## gold gallium aluminum antimonide AuGaAl2Sb4 in Cm
PBE results
volume of the unit cell (16 atoms): 482.9 Å³

## barium chromium oxide Ba2CrO4 in Cmce
r²SCAN+U results
volume of the unit cell (28 atoms): 414.7 Å³

## Pt5Se8Te2 in P3m1
rev-vdW-DF2 results
volume of the unit cell (15 atoms): 320.3 Å³

## beta-gallium(III) nitride
PBEsol results
volume of the unit cell (Z = 4): 90.92 Å³

## intermetallic Sr6ZnAl in Cmmm
PBEsol results
volume of the unit cell (Z = 2): 640.1 Å³

## lanthanum thallium nickel oxide La4TlNiO8 in Cmmm
PBE+U results
volume of the unit cell (28 atoms): 441.0 Å³
volume per atom: 15.75 Å³

## AgRhS2 in P3m1
SOGGA results
volume of the unit cell (Z = 1): 68.78 Å³

## intermetallic TiNbNi2Zn2 in P-3m1
r²SCAN+SOC results
volume of the unit cell (Z = 1): 80.14 Å³

## FeOCl-type zirconium nitride iodide
r²SCAN+rVV10 results
volume of the unit cell: 146.0 Å³
number of atoms in the cell: 6

## chalcopyrite magnesium germanium phosphide
r²SCAN+rVV10 results
volume of the unit cell (16 atoms): 349.8 Å³

## manganese cobalt germanide MnCoGe in P-62m
MACE-MPA-0 (machine-learned potential) results
volume of the unit cell: 117.8 Å³
number of formula units Z: 3
volume per atom: 13.09 Å³

## strontium ruthenium palladium germanide SrRuPdGe2 in I-4m2
r2SCAN results
volume of the unit cell: 193.9 Å³
number of atoms in the cell: 10

## iron cobalt nitride Fe2Co2N in P4/mmm
PBE results
volume of the unit cell (Z = 1): 52.73 Å³

## MgZnO4H4 in P-3m1
HSE06+D3 results
volume of the unit cell: 78.30 Å³
number of atoms in the cell: 10

## C12H18N4O2 in C2/c
r²SCAN+rVV10 results
volume of the unit cell (Z = 4): 1155 Å³

## tetragonal barium titanium oxide
HSE06 results
volume of the unit cell (5 atoms): 64.55 Å³
volume per atom: 12.91 Å³

## In5As3S3 in Cm
r2SCAN results
volume of the unit cell (Z = 2): 624.6 Å³

## Al8P5Bi3 in Pm
PBEsol results
volume of the unit cell: 384.1 Å³
number of formula units Z: 1

## coesite (silicon dioxide)
r2SCAN results
volume of the unit cell: 550.1 Å³
number of formula units Z: 16

## CoBiSrSbO6 in P2_1
r²SCAN+U results
volume of the unit cell: 517.6 Å³
number of formula units Z: 4

## Rb3GdI4Br2 in C2
r²SCAN+rVV10 results
volume of the unit cell: 964.6 Å³
number of atoms in the cell: 20
volume per atom: 48.23 Å³

## gallium aluminum arsenide Ga2AlAs3 in P3m1
PW91 results
volume of the unit cell (Z = 1): 142.6 Å³

## pyrite-type SiN2
PBEsol results
volume of the unit cell (12 atoms): 87.69 Å³
volume per atom: 7.307 Å³

## Cd2Mg2STe3 in Pmm2
PBEsol results
volume of the unit cell (8 atoms): 246.9 Å³